Computed values

compound & space group & case & theory & remark & result \\
\hline
NaCrF$_{6}$ & Fm$\bar{3}$m & - & MS-PBEl & - & spin polarization P close to the Fermi level 100 %; maximum local spin moment 1.101 μ_B \\
ordered VPtS$_{0.5}$Se$_{3.5}$ & Pm & substitutional iodine impurity at the selenium site ($\mathrm{I_{Se}}$) (site 2 of 7), substituted fraction x = 1/14 & r2SCAN+D3(BJ) & - & spin polarization P close to the Fermi level 55.97 %; total magnetic moment per cell 4.998 μ_B; maximum local spin moment 1.466 μ_B \\
V2CoNiSi2 & P-4m2 & - & DFT (PBEsol) & doubtful & spin polarization P close to the Fermi level 20.84 % \\
Hf3FeIr2 & P4/mmm & +2.4% biaxial strain in the (001) plane, other dimensions held & DFT (PBEsol) & - & spin polarization P close to the Fermi level 28.65 %; maximum local spin moment 0.975 μ_B; strain energy 24.60 meV/atom; mean biaxial stress (tension positive) 9.870 GPa \\